{"compound": "trigonal Ti3Mn8Al", "space_group": "#156", "system": "V_Ti^{×} (next to 1 Al, 12 Mn and 3 Ti), simulation box of 36 atoms", "method": "DFT (r2SCAN)", "remark": "doubtful: a missing or small moment may come from starting with too little spin, or none", "density of states within about 0.4 eV of the Fermi energy [states/eV per atom]": 1.023}